First-principles data

Q: What does PET-OMat-S (machine-learned potential) give for Ru<sub>3</sub>CoAl<sub>4</sub> in Cmmm, orthorhombic?
A: The E<sub>f</sub> is -0.62 eV per atom.

Task: estimate the r2SCAN result for Y2PtSb2 in R3m.
Answer: E<sub>f</sub> -1.33 eV per atom

Q: What does r2SCAN give for ScIn(BO<sub>3</sub>)<sub>2</sub> in R-3, rhombohedral?
A: The E<sub>f</sub> is -2.78 eV per atom.

Q: What does r2SCAN give for BaMgPdZn<sub>2</sub> in Imm2, orthorhombic?
A: The E<sub>f</sub> is -0.35 eV per atom.

Q: What does LDA give for chalcopyrite ZnSiSb<sub>2</sub> (remark: doubtful: it includes the strain energy of another functional's geometry)?
A: The E<sub>f</sub> is 0.06 eV per atom.

Q: What does r2SCAN give for AcTiO<sub>3</sub>Cl in C2/m, monoclinic?
A: The E<sub>f</sub> is -3.39 eV per atom.

Q: What does r2SCAN give for TlBaVO4 in Pnma?
A: The E<sub>f</sub> is -2.59 eV per atom.

Task: estimate the MS2 result for VBBiO in P4/nmm, tetragonal (remark: doubtful: it includes the strain energy of another functional's geometry).
Answer: E<sub>f</sub> -0.27 eV per atom